Calculated properties

compound; space group; functional; result
monoclinic Ga3ZnBa2; Cm, no. 8; r2SCAN; "unscreened Drude plasma frequency ħω_p 3.18 eV; minimum unscreened ħω_p over polarizations 2.96 eV; energy of the lowest-lying plasmon 10.80 eV; opaque-surface solar absorptance α_sol 46 %; visible transmittance T_vis at a film thickness of 10 nm 18 %; spectral width of the indefinite-permittivity range 0.00 eV"
Sc3Zr3RhTe2; P-62m; r2SCAN; "unscreened Drude plasma frequency ħω_p 2.75 eV; minimum unscreened ħω_p over polarizations 1.24 eV; energy of the lowest-lying plasmon 15.81 eV; Q_LSP (−ε′/ε″) at 633 nm 0.07; opaque-surface solar absorptance α_sol 43 %; visible transmittance T_vis at a film thickness of 10 nm 24 %"
orthorhombic Zn8Au2Cu3; Cmmm, no. 65; r2SCAN; "unscreened Drude plasma frequency ħω_p 6.92 eV; minimum unscreened ħω_p over polarizations 6.70 eV; energy of the lowest-lying plasmon 10.41 eV; Q_LSP (−ε′/ε″) at 633 nm 2.1; opaque-surface solar absorptance α_sol 18 %; visible transmittance T_vis at a film thickness of 10 nm 30 %"
CrCoNiRh; Pmmm; r2SCAN; "unscreened Drude plasma frequency ħω_p 4.79 eV; minimum unscreened ħω_p over polarizations 4.63 eV; Q_LSP (−ε′/ε″) at 633 nm 0.14; opaque-surface solar absorptance α_sol 32 %; visible transmittance T_vis at a film thickness of 10 nm 9 %; spectral width of the indefinite-permittivity range 0.00 eV"
hexagonal Mg3Ca4; P6/mmm, no. 191; r2SCAN; "unscreened Drude plasma frequency ħω_p 4.70 eV; minimum unscreened ħω_p over polarizations 4.60 eV; energy of the lowest-lying plasmon 9.34 eV; Q_LSP (−ε′/ε″) at 633 nm 3.3; opaque-surface solar absorptance α_sol 17 %; visible transmittance T_vis at a film thickness of 10 nm 60 %"
orthorhombic Ga4PtMg; Cmcm, no. 63; r2SCAN; "unscreened Drude plasma frequency ħω_p 5.43 eV; minimum unscreened ħω_p over polarizations 4.46 eV; energy of the lowest-lying plasmon 14.89 eV; Q_LSP (−ε′/ε″) at 633 nm 0.21; opaque-surface solar absorptance α_sol 29 %; visible transmittance T_vis at a film thickness of 10 nm 13 %"
Zr2NbIr; P4/mmm; r2SCAN; "unscreened Drude plasma frequency ħω_p 5.86 eV; minimum unscreened ħω_p over polarizations 5.76 eV; energy of the lowest-lying plasmon 12.71 eV; Q_LSP (−ε′/ε″) at 633 nm 0.27; opaque-surface solar absorptance α_sol 33 %; visible transmittance T_vis at a film thickness of 10 nm 19 %"
tetragonal Ga2CuRhLa; P4/nmm, no. 129; r2SCAN; "unscreened Drude plasma frequency ħω_p 4.63 eV; minimum unscreened ħω_p over polarizations 3.24 eV; energy of the lowest-lying plasmon 13.23 eV; Q_LSP (−ε′/ε″) at 633 nm 0.52; opaque-surface solar absorptance α_sol 35 %; visible transmittance T_vis at a film thickness of 10 nm 31 %"
tetragonal CuPt4Mg3; P4/mmm, no. 123; r2SCAN; "unscreened Drude plasma frequency ħω_p 6.17 eV; minimum unscreened ħω_p over polarizations 6.04 eV; Q_LSP (−ε′/ε″) at 633 nm 0.25; opaque-surface solar absorptance α_sol 33 %; visible transmittance T_vis at a film thickness of 10 nm 25 %; spectral width of the indefinite-permittivity range 0.00 eV"
tetragonal NbTiC2; P4/mmm, no. 123; r2SCAN; "unscreened Drude plasma frequency ħω_p 6.07 eV; minimum unscreened ħω_p over polarizations 6.02 eV; energy of the lowest-lying plasmon 23.05 eV; opaque-surface solar absorptance α_sol 48 %; visible transmittance T_vis at a film thickness of 10 nm 40 %; spectral width of the indefinite-permittivity range 0.00 eV"
cubic IrHfBa2O6; Fm-3m, no. 225; r2SCAN; "unscreened Drude plasma frequency ħω_p 1.95 eV; energy of the lowest-lying plasmon 0.93 eV; width of the transparent window on the high-energy side of the plasmon 1.67 eV; opaque-surface solar absorptance α_sol 81 %; visible transmittance T_vis at a film thickness of 10 nm 92 %; absorptive part ε2 of the interband dielectric function averaged from 800 to 2500 nm 0.15"
monoclinic In3Rh4Zr2; C2/m, no. 12; r2SCAN; "unscreened Drude plasma frequency ħω_p 3.75 eV; minimum unscreened ħω_p over polarizations 2.68 eV; energy of the lowest-lying plasmon 13.67 eV; opaque-surface solar absorptance α_sol 46 %; visible transmittance T_vis at a film thickness of 10 nm 20 %; spectral width of the indefinite-permittivity range 0.07 eV"
La2Au4InGa3; P-4m2; r2SCAN; "unscreened Drude plasma frequency ħω_p 5.02 eV; minimum unscreened ħω_p over polarizations 4.58 eV; energy of the lowest-lying plasmon 11.31 eV; Q_LSP (−ε′/ε″) at 633 nm 0.37; opaque-surface solar absorptance α_sol 38 %; visible transmittance T_vis at a film thickness of 10 nm 31 %"
tetragonal Pd4Ba2GeSb3; P-4m2, no. 115; r2SCAN; "unscreened Drude plasma frequency ħω_p 4.12 eV; minimum unscreened ħω_p over polarizations 2.43 eV; energy of the lowest-lying plasmon 11.98 eV; Q_LSP (−ε′/ε″) at 633 nm 0.74; opaque-surface solar absorptance α_sol 41 %; visible transmittance T_vis at a film thickness of 10 nm 55 %"
Ca3La3YS8; R-3m; r2SCAN+rVV10; "unscreened Drude plasma frequency ħω_p 3.06 eV; energy of the lowest-lying plasmon 1.37 eV; width of the transparent window on the high-energy side of the plasmon 0.57 eV; opaque-surface solar absorptance α_sol 72 %; visible transmittance T_vis at a film thickness of 10 nm 87 %; spectral width of the indefinite-permittivity range 0.00 eV"
monoclinic GaAu2Sr2; C2/m, no. 12; r2SCAN; "unscreened Drude plasma frequency ħω_p 2.97 eV; minimum unscreened ħω_p over polarizations 2.26 eV; energy of the lowest-lying plasmon 8.56 eV; Q_LSP (−ε′/ε″) at 633 nm 0.40; opaque-surface solar absorptance α_sol 41 %; visible transmittance T_vis at a film thickness of 10 nm 37 %"